Calculated properties

## Br<sub>3</sub>Er<sub>2</sub>O (space group C2/m)
r2SCAN+rVV10 results
effective hole mass for density of states calculations: 12 m_e
valence band effective density of states N<sub>v</sub> at 300 K: 9.9e+20 cm^-3

## PSSe<sub>3</sub>Y (space group P-1)
r2SCAN+rVV10 results
effective hole mass for density of states calculations: 2.8 m_e
valence band effective density of states N<sub>v</sub> at 300 K: 1.2e+20 cm^-3
ΔE(VB1–VB2): 0.05 eV

## PdSSe (space group P2<sub>1</sub>2<sub>1</sub>2<sub>1</sub>)
r2SCAN+rVV10 results
effective hole mass for density of states calculations: 1.1 m_e
valence band effective density of states N<sub>v</sub> at 300 K: 2.7e+19 cm^-3
ΔE(VB1–VB2): 1.10 eV

## BaF<sub>10</sub>Te<sub>2</sub> (space group C2/c)
r2SCAN+rVV10 results
effective hole mass for density of states calculations: 6.6 m_e
valence band effective density of states N<sub>v</sub> at 300 K: 4.3e+20 cm^-3
ΔE(VB1–VB2): 0.00 eV

## PbCd2Br6 (space group C2/m)
r2SCAN+rVV10 results
effective hole mass for density of states calculations: 4.1 m_e
valence band effective density of states N<sub>v</sub> at 300 K: 2.1e+20 cm^-3
ΔE(VB1–VB2): 0.53 eV

## F<sub>2</sub>HgITl (space group P2<sub>1</sub>/m)
r2SCAN+rVV10 results
effective hole mass for density of states calculations: 1.2 m_e
valence band effective density of states N<sub>v</sub> at 300 K: 3.2e+19 cm^-3
ΔE(VB1–VB2): 0.19 eV

## C<sub>4</sub>H<sub>6</sub>NiO<sub>6</sub> (space group P2<sub>1</sub>/c)
r2SCAN+U+rVV10 results
effective hole mass for density of states calculations: 4.4 m_e
valence band effective density of states N<sub>v</sub> at 300 K: 2.3e+20 cm^-3
energy separation to the next valence band of the same spin: 0.16 eV

## BiCl<sub>6</sub>Sc (space group C2)
r2SCAN+rVV10 results
effective hole mass for density of states calculations: 6.9 m_e
valence band effective density of states N<sub>v</sub> at 300 K: 4.6e+20 cm^-3
ΔE(VB1–VB2): 0.38 eV

## SbAsTe3 (space group Pnma)
r2SCAN+rVV10 results
effective hole mass for density of states calculations: 0.35 m_e
valence band effective density of states N<sub>v</sub> at 300 K: 5.3e+18 cm^-3
ΔE(VB1–VB2): 0.29 eV